{"formula": "YAu3Ga2", "sg": "C2/m", "xc": "PBEsol", "cell volume (Z = 4) [Å³]": 442.7}
{"formula": "Sn2GePb5", "sg": "Cmm2", "xc": "PET-OMAD-S (machine-learned potential)", "volume of the conventional unit cell [Å³]": 594.3, "number of formula units Z": 2}
{"formula": "K2ZrTaS6", "sg": "Fm-3m", "xc": "N12", "conventional cell volume [Å³]": 929.8, "number of atoms in the cell": 40}
{"formula": "NbAgGe2", "sg": "P4/nmm", "xc": "BEEF-vdW", "cell volume V [Å³]": 138.4, "number of atoms in the cell": 8, "volume per atom [Å³]": 17.30}
{"formula": "RbAs2F7", "sg": "P1", "xc": "r2SCAN", "cell volume (Z = 1) [Å³]": 181.2, "volume per atom [Å³]": 18.12}
{"formula": "Hf4CoCuP2", "sg": "Pm", "xc": "r2SCAN", "unit cell volume [Å³]": 130.0, "number of formula units Z": 1, "volume per atom [Å³]": 16.25}
{"formula": "PbSnSe2", "sg": "Cm", "xc": "LDA", "unit-cell volume [Å³]": 222.5, "number of formula units Z": 2}
{"formula": "GaAlP2", "sg": "P-4m2", "xc": "PBEsol", "volume of the conventional unit cell [Å³]": 81.02, "number of formula units Z": 1}
{"formula": "CdAl2S4", "sg": "P-42m", "xc": "PET-OMat-S (machine-learned potential)", "volume of the conventional unit cell (Z = 1) [Å³]": 161.3}
{"formula": "inverse spinel MgGa2O4", "sg": "Imma", "xc": "r2SCAN", "volume of the unit cell [Å³]": 282.5, "number of atoms in the cell": 28, "volume per atom [Å³]": 10.09}
{"formula": "BaCaTi2O6", "sg": "P4/mmm", "xc": "PBE", "unit cell volume [Å³]": 124.0, "number of formula units Z": 1}
{"formula": "La2GaTe", "sg": "P4/mmm", "xc": "PET-MAD-S 1.6 (machine-learned potential)", "volume of the conventional unit cell [Å³]": 130.8, "number of atoms in the cell": 4}
{"formula": "Mg2AgAlS4", "sg": "I-42m", "xc": "HSE06", "cell volume [Å³]": 352.9, "number of formula units Z": 2}
{"formula": "hcp Ir", "sg": "P63/mmc", "xc": "PET-OMat-S (machine-learned potential)", "volume of the unit cell [Å³]": 29.13, "number of atoms in the cell": 2}
{"formula": "BeCdSnSiP4", "sg": "I-4", "xc": "r2SCAN", "cell volume (Z = 2) [Å³]": 331.9}
{"formula": "Mg4AgAu3", "sg": "Im-3m", "xc": "PBEsol", "unit-cell volume [Å³]": 276.9, "number of atoms in the cell": 16}
{"formula": "MgHgTe2", "sg": "I-42d", "xc": "r2SCAN", "unit cell volume (16 atoms) [Å³]": 553.4}
{"formula": "NbWO5", "sg": "Amm2", "xc": "PET-OMat-S (machine-learned potential)", "volume of the unit cell (Z = 2) [Å³]": 201.1, "volume per atom [Å³]": 14.37}
{"formula": "Sr2ZrSi2O8", "sg": "P4bm", "xc": "SevenNet-l3i5 (machine-learned potential)", "unit cell volume (26 atoms) [Å³]": 387.2}
{"formula": "W2MoGeSi5", "sg": "Cm", "xc": "r2SCAN", "cell volume (Z = 2) [Å³]": 246.4}
{"formula": "Co", "sg": "Im-3m", "xc": "PBE", "cell volume [Å³]": 22.05, "number of atoms in the cell": 2}
{"formula": "VMn3", "sg": "Fm-3m", "xc": "r2SCAN", "cell volume V [Å³]": 226.7, "number of atoms in the cell": 16}
{"formula": "Ti2W2C3", "sg": "C2/m", "xc": "PBEsol", "cell volume [Å³]": 155.0, "number of formula units Z": 2}
{"formula": "Sr", "sg": "Im-3m", "xc": "PBE", "unit-cell volume (2 atoms) [Å³]": 107.6}
{"formula": "Sr3Cu2O7", "sg": "I4/mmm", "xc": "r2SCAN", "cell volume (Z = 2) [Å³]": 293.8}
{"formula": "Ta2Mo4RuIr", "sg": "Pmmm", "xc": "vdW-DF3-opt1", "unit cell volume (Z = 1) [Å³]": 125.7}
{"formula": "Nb2Pt9B4", "sg": "P4/mmm", "xc": "r2SCAN+rVV10", "conventional cell volume (15 atoms) [Å³]": 227.7}
{"formula": "Cu2MgAl3PS5", "sg": "P-4", "xc": "r2SCAN", "conventional cell volume [Å³]": 928.8, "number of formula units Z": 4}
{"formula": "MoNi", "sg": "Pmma", "xc": "optB88-vdW", "volume of the conventional unit cell [Å³]": 52.63, "number of atoms in the cell": 4, "volume per atom [Å³]": 13.16}
{"formula": "Cs6Cr2O5", "sg": "Cm", "xc": "PBE", "conventional cell volume [Å³]": 706.0, "number of atoms in the cell": 26}
{"formula": "Cd4HgSeTe4", "sg": "Cm", "xc": "PBEsol", "remark": "doubtful: it relaxed to a cell whose proportions differ from the given one's by over 8%", "cell volume V (20 atoms) [Å³]": 659.9}
{"formula": "MgCd3S4", "sg": "Pmn21", "xc": "r2SCAN+rVV10", "unit cell volume [Å³]": 389.9, "number of formula units Z": 2, "volume per atom [Å³]": 24.37}